Computed values

PBE gives Sc3Ni4Si2B2 in Immm a unit cell volume of 283.6 Å³ and a number of atoms in the cell of 22.

Stillinger-Weber (force field) gives Hg5SeTe4 in Imm2, no. 44 a unit cell volume of 650.4 Å³ and a number of atoms in the cell of 20.

r²SCAN predicts that KBBr4 in Pnna, no. 52 has a cell volume of 755.3 Å³ and a number of atoms in the cell of 24.

MACE-MPA-0 (machine-learned potential) predicts that molybdenum digermanide in P6222, no. 180 has a cell volume of 138.8 Å³ and a number of atoms in the cell of 9.

r²SCAN predicts that Ba2AgBiTi4O12 in Amm2, no. 38 has a unit-cell volume (Z = 2) of 513.2 Å³ and a volume per atom of 12.83 Å³.

PBE gives ScW2B6 in R-3m, no. 166 a unit cell volume (hexagonal axes, 27 atoms) of 244.4 Å³.

r2SCAN+rVV10 gives C32H34B2N4O4 in P-1, no. 2 a conventional cell volume (76 atoms) of 687.0 Å³ and a volume per atom of 9.040 Å³.

r2SCAN+D3 gives weissbergite (thallium antimony disulfide) in P-1, no. 2 a unit cell volume (Z = 4) of 430.1 Å³.

vdW-DF2 predicts that potassium triborate in P21/c, no. 14 has a volume of the conventional unit cell (Z = 12) of 1348 Å³.

r2SCAN+U gives Li2Fe2Mo3O12 in Pbcn, no. 60 a cell volume of 1148 Å³, a number of formula units Z of 4 and a volume per atom of 15.11 Å³.

r2SCAN+D4 predicts that NaH2I in P21/m has a unit cell volume (8 atoms) of 191.9 Å³.

r²SCAN gives MoIr3 in Pm-3m a conventional cell volume of 57.72 Å³ and a number of formula units Z of 1.

r²SCAN predicts that SrPtZnGa in R3m, no. 160 has a unit cell volume (hexagonal axes) of 272.2 Å³ and a number of atoms in the cell of 12.

r2SCAN+rVV10 predicts that CsAuTe in P63/mmc has a cell volume (6 atoms) of 214.4 Å³.

r2SCAN+rVV10 gives Pb in Fm-3m a conventional cell volume of 121.8 Å³ and a number of atoms in the cell of 4.

r²SCAN predicts that AgAlSiTe4 in I-4, no. 82 has a conventional cell volume of 449.3 Å³ and a number of atoms in the cell of 14.

r2SCAN+rVV10 predicts that Fe7Ge in Fm-3m, no. 225 has a unit-cell volume (Z = 4) of 385.3 Å³.

PBEsol gives V2Ru3Ge2 in R3m, no. 160 a conventional cell volume (hexagonal axes) of 299.5 Å³ and a number of formula units Z of 3.

PBE predicts that Co2Rh in P-3m1, no. 164 has a cell volume (Z = 1) of 36.73 Å³.

r²SCAN gives V2Ni9Ag in P4/mmm, no. 123 a unit cell volume (Z = 1) of 135.0 Å³.

PBEsol predicts that SrCu2O2 in I41/amd, no. 141 has a unit-cell volume of 287.2 Å³ and a number of formula units Z of 4.

r²SCAN predicts that K2TaNbO6 in Fm-3m has a unit cell volume (40 atoms) of 509.4 Å³.

PBE predicts that InBN2 in P3m1, no. 156 has a unit-cell volume of 171.8 Å³ and a number of atoms in the cell of 16.

optB88-vdW gives WZrS2Se2 in P3m1 a volume of the unit cell of 131.9 Å³ and a number of atoms in the cell of 6.